crystal	space group	method	remark	result
Ga3ScO6	R3	r²SCAN	-	volume of the unit cell (hexagonal axes, 30 atoms) 304.2 Å³; volume per atom 10.14 Å³
AgAuCaSiGe	C2221	PET-MAD-S 1.6 (machine-learned potential)	-	volume of the unit cell 391.7 Å³; number of atoms in the cell 20
PtSnSe4	P-3m1	LDA	doubtful: it relaxed to a cell whose proportions differ from the given one's by over 8%	volume of the unit cell (Z = 1) 131.0 Å³
Cs3Sb4	Cmcm	r²SCAN	-	volume of the unit cell (28 atoms) 1382 Å³
Cu2Sc	I4/mmm	r²SCAN	-	volume of the unit cell (Z = 2) 88.98 Å³; volume per atom 14.83 Å³
Mn2KAs2	I4/mmm	r²SCAN	-	volume of the unit cell 227.0 Å³; number of atoms in the cell 10
BiVO8Se2	P21/c	SCAN	-	volume of the unit cell (Z = 8) 1321 Å³
Hf4Sn2Bi5Sb	Fmm2	MACE-MPA-0 (machine-learned potential)	-	volume of the unit cell 1233 Å³; number of atoms in the cell 48; volume per atom 25.69 Å³
MgGeCS	Pmm2	rev-vdW-DF2	-	volume of the unit cell 67.69 Å³; number of formula units Z 1; volume per atom 16.92 Å³
YAlAs2	Pnma	r²SCAN+rVV10	-	volume of the unit cell 396.3 Å³; number of formula units Z 4
Sn2SbNbO6	Amm2	MACE-MPA-0 (machine-learned potential)	-	volume of the unit cell 349.8 Å³; number of atoms in the cell 20
MnSr3O4	Pmmm	r²SCAN	-	volume of the unit cell 121.9 Å³; number of atoms in the cell 8
alpha-MgCl2	-	r²SCAN+rVV10	-	volume of the unit cell (hexagonal axes, 9 atoms) 199.2 Å³; volume per atom 22.13 Å³
ThSbTe	P4/nmm	r²SCAN	-	volume of the unit cell (6 atoms) 181.6 Å³
PtCo4Fe3	P4/mmm	r²SCAN	-	volume of the unit cell (8 atoms) 95.04 Å³
chalcopyrite CdGeP2	I-42d	PET-OMat-S (machine-learned potential)	-	volume of the unit cell 369.8 Å³; number of atoms in the cell 16
B2 CsCl	-	GGA-PBEsol	-	volume of the unit cell (2 atoms) 67.20 Å³
wurtsalt ZrZnN2	P3m1	r²SCAN+rVV10	-	volume of the unit cell 48.77 Å³; number of formula units Z 1
Ga4CdZnO8	C2/m	GGA-PBEsol	-	volume of the unit cell 303.7 Å³; number of formula units Z 2
SnSi3	Pmn21	GGA-PBE	-	volume of the unit cell (8 atoms) 190.6 Å³
CuK2O3	Cmcm	r²SCAN	-	volume of the unit cell 423.8 Å³; number of formula units Z 4
In3O	P-3m1	r²SCAN	-	volume of the unit cell (Z = 2) 168.9 Å³
Cs2FeMoS4	Fddd	r²SCAN+rVV10	-	volume of the unit cell (64 atoms) 1884 Å³; volume per atom 29.44 Å³
Al2Pt5Y	Fmmm	r²SCAN	-	volume of the unit cell (32 atoms) 505.6 Å³